DFT results

Task: estimate the DFT (r2SCAN) result for TlIrP2S7 in C2.
Answer: E_f -0.39 eV atom⁻¹

Q: What does DFT (r2SCAN) give for CoNi3 in Cmmm?
A: The E_f is 0.01 eV atom⁻¹.

Task: estimate the DFT (r2SCAN) result for a substitutionally disordered alloy of ZnGexSi1−xP2 (x = 0.5) in I-42d.
Answer: E_f -0.35 eV atom⁻¹

Q: What does DFT (r2SCAN) give for Sr4InP in C2/c?
A: The E_f is -0.70 eV atom⁻¹.

Task: estimate the SCAN result for Ca2BiTaO6 in C2/m.
Answer: E_f -2.76 eV atom⁻¹

Task: estimate the DFT (r2SCAN) result for V5Cr4Mn in P4/mmm.
Answer: E_f -0.03 eV atom⁻¹

Task: estimate the r2SCAN+U result for Zn3Cr4PaO12 in Im-3.
Answer: E_f -2.31 eV atom⁻¹

Q: What does DFT (r2SCAN) give for Ca4In2Sn5 in P2/m?
A: The E_f is -0.50 eV atom⁻¹.

Task: estimate the DFT (r2SCAN) result for Ti3V3C in Fd-3m.
Answer: E_f -0.22 eV atom⁻¹

Task: estimate the DFT (r2SCAN) result for V2W3 in P-1.
Answer: E_f -0.09 eV atom⁻¹

Task: estimate the DFT (r2SCAN) result for TiNi2Al3 in P4/mmm.
Answer: E_f -0.61 eV atom⁻¹

Task: estimate the SevenNet-l3i5 (machine-learned potential) result for LaYAl2O6 in R32.
Answer: E_f -3.29 eV atom⁻¹